Ti3NbN4 (I4/mmm) was studied in DFT (r2SCAN), where its magnetic moment equals 0.00 μB per formula unit.
Ni₆Ge₂P (I4/mmm, tetragonal) was studied in DFT (r2SCAN), where its total spin moment per formula unit equals 0.00 μB.